Simulation summary

crystal	space group	case	theory	lowest phonon frequency ω_min across Γ (acoustic modes excluded) and the cell-doubling q-points in vdW-inclusive r2SCAN [cm^-1]
Cs2K2CdP2	R-3m	element: K	r2SCAN+rVV10	18